crystal, symmetry, functional, result
SrCu(SeO4)2, P-1, r2SCAN+U, site moments (Cu) 0.77 μB
CrMnS4, "P2/m, No. 10", r2SCAN+rVV10, site moments (Mn) 3.06 μB; site moments (Cr) 2.51 μB